## intermetallic Zr5CuIn3 (P-62m)
Meep, on r2SCAN results
dense-line contrast of the mask: 94.7 %
mask-induced best-focus difference between two pitches: 5.7 nm

## Mn2Pd3 (I4/mmm)
Meep, on r2SCAN results
dense-line contrast of the mask: 93.8 %
mask-induced best-focus difference between two pitches: 12.7 nm

## hafnium tantalum tungsten antimonide HfTaWSb (Cmcm)
Meep, on r2SCAN+rVV10 results
dense-line contrast of the mask: 92.6 %
mask-induced best-focus difference between two pitches: 7.9 nm

## intermetallic MgPdBi2 (P4/nmm)
Meep, on r2SCAN results
dense-line contrast of the mask: 93.2 %
mask-induced best-focus difference between two pitches: 14.7 nm